DFT results

Compound & Symmetry & Case & Theory & Result \\
\hline
I4/mmm Bi2O2Se(103) on F-43m CuBr(110) & - & - & r2SCAN+rVV10 with HSE06 band edges & valence band offset E$_v$(Bi$_2$O$_2$Se) − E$_v$(CuBr) -0.56 eV \\
monoclinic Ni-Co-Au-In compound Ni$_4$Co$_2$AuIn$_3$ & Pm, no. 6 & (001) plane strained biaxially by -0.75% & HSE06 & electronic DOS in a window of about ±0.2 eV centered on the Fermi energy 0.325 states/eV per atom; spin polarisation near the Fermi level -12.12 %; max. atomic spin moment m$_s$ 2.251 μB \\
triclinic Ca5 F1 O12 V3 & P$\bar{1}$, no. 2 & - & r²SCAN & α$_h$ 9.98; effective longitudinal optical phonon frequency 53 meV \\
tetragonal gold antimonide (Au$_5$Sb) & P4/mmm, no. 123 & - & HSE06 & calculated electronic band gap E$_g$ with SOC included 0.00 eV \\
KMgF$_3$ (100) [Pm$\bar{3}$m]/AlInP$_2$ (001) [P$\bar{4}$m2] [zincblende (100)] junction & - & - & r2SCAN+rVV10 with HSE06 band edges & valence band offset E$_v$(KMgF$_3$) − E$_v$(AlInP$_2$) -4.14 eV; conduction band offset E$_c$(KMgF$_3$) − E$_c$(AlInP$_2$) 3.47 eV \\
monoclinic indium selenide (In$_6$Se$_7$) & P2$_1$/m, no. 11 & Se-site Sb (SbSe), 2e position (0.24, 0.25, 0.23), grown under conditions most conducive to this defect & r2SCAN+rVV10 with HSE06 band edges & E$_f$(q = 0, E$_F$ = E$_{VBM}$) 0.78 eV; E$_f$(q = -1, E$_F$ = E$_{VBM}$) 0.79 eV \\
NaMg2V3O10 & P-1 & - & r²SCAN & ΔE$_{hull}$ 0.0 meV per atom; E$_{coh}$ 5.63 eV per atom; mass density 3.18 g/cm³ \\
CuAg & P6/mmm & on the lattice of CuIn & PET-OMat-S (machine-learned potential) & wavenumber of the lowest-lying optical phonon at the Brillouin zone centre (negative if imaginary) -37.38 cm⁻¹ \\